DFT results

With r²SCAN, we obtain for Cu₂BaGeS₄(10-10) (space group P3₁21, No. 152) (terminated by S over S and BaCu, from the bulk band edges) a surface EA of 3.15 eV.
Calculations on orthorhombic HfSrO₃(001) (space group Pnma, No. 62) (terminated by 2 O over O, from the bulk band edges) with HSE yield a surface EA of 1.25 eV.